DFT results

With optB86b-vdW, we obtain for hexagonal bismuth chloride (BiCl3) (space group P6_3/m, #176) a unit cell volume of 200.7 Å³ and a number of formula units Z of 2.
Calculations on orthorhombic Ga4Pt5Y2 (space group Pnnm, #58) with r2SCAN yield a unit cell volume of 406.1 Å³ and a number of formula units Z of 2.
Calculations on V3Cr3Ge2 (space group R32) with PET-OMat-S (machine-learned potential) yield a unit cell volume (hexagonal axes) of 304.5 Å³ and a number of formula units Z of 3.
Calculations on triclinic TbCsBr4 (space group P-1, #2) with r²SCAN+rVV10 yield a unit-cell volume (12 atoms) of 415.3 Å³.
With PET-MAD-S 1.6 (machine-learned potential), we obtain for Cs3Ga3SbAs2H3 (space group R3) a cell volume (hexagonal axes, 36 atoms) of 919.1 Å³ and a volume per atom of 25.53 Å³.
With PBE, we obtain for tetragonal Cr6Tb2AsP4 (space group I4/mmm, #139) a volume of the unit cell of 403.3 Å³, a number of atoms in the cell of 26 and a volume per atom of 15.51 Å³.
With r²SCAN+rVV10, we obtain for trigonal TaW2Se4Te2 (space group P3m1, #156) a volume of the conventional unit cell (Z = 1) of 209.0 Å³.
With PET-OMat-S (machine-learned potential), we obtain for tetragonal AlHf8Ge3 (space group P422, #89) a volume of the conventional unit cell (Z = 1) of 235.4 Å³ and a volume per atom of 19.62 Å³.
Calculations on kermesite (antimony oxysulfide) with r²SCAN+D4 yield a unit cell volume of 450.0 Å³, a number of formula units Z of 4 and a volume per atom of 22.50 Å³.
Calculations on D03 Fe3Cr with PET-OMat-S (machine-learned potential) yield a unit-cell volume (16 atoms) of 181.2 Å³.
Calculations on NaRh6Ge4 (space group P-6m2) with PBEsol yield a unit cell volume (11 atoms) of 165.7 Å³.
With r2SCAN, we obtain for Mg2HfTa3N6 (space group P63/mcm) a unit-cell volume (24 atoms) of 251.0 Å³.
Calculations on hexagonal IrMn3 (space group P6_3/mmc, #194) with PET-OMat-S (machine-learned potential) yield a unit cell volume of 92.49 Å³ and a number of atoms in the cell of 8.
Calculations on orthorhombic NiFeZr5Hf (space group Fmm2, #42) with PBEsol yield a unit-cell volume of 597.9 Å³, a number of atoms in the cell of 32 and a volume per atom of 18.69 Å³.
Calculations on ZrV2WN2 (space group P21/m) with r2SCAN yield a volume of the conventional unit cell (Z = 2) of 141.9 Å³.
Calculations on antifluorite potassium sulfide with optB86b-vdW yield a cell volume of 397.6 Å³, a number of formula units Z of 4 and a volume per atom of 33.13 Å³.
With r2SCAN, we obtain for monoclinic Ga2Ni3Ba (space group C2/m, #12) a unit cell volume (24 atoms) of 444.0 Å³.
Calculations on tetragonal RhIrTi4 (space group P4/mmm, #123) with r²SCAN+SOC yield a unit cell volume of 91.33 Å³ and a number of formula units Z of 1.
Calculations on tetragonal Ga4BAs5 (space group I-4m2, #119) with GFN1-xTB (tight binding) yield a cell volume of 432.1 Å³ and a number of formula units Z of 2.
With r2SCAN, we obtain for trigonal Zn2Pb4Se5Te (space group P3m1, #156) a unit cell volume (12 atoms) of 401.0 Å³ and a volume per atom of 33.42 Å³.
Calculations on K2PdS2 (space group Immm) with r²SCAN+rVV10 yield a unit cell volume (10 atoms) of 236.1 Å³.
Calculations on rhombohedral GaIrMgSr (space group R3m, #160) with HSE06 yield a cell volume (hexagonal axes) of 285.0 Å³, a number of formula units Z of 3 and a volume per atom of 23.75 Å³.
Calculations on face-centered cubic lithium with PBEsol yield a unit cell volume (4 atoms) of 80.30 Å³ and a volume per atom of 20.07 Å³.
Calculations on hexagonal RuTc3Sc2 (space group P6_3/mmc, #194) with r2SCAN yield a unit cell volume of 199.0 Å³ and a number of formula units Z of 2.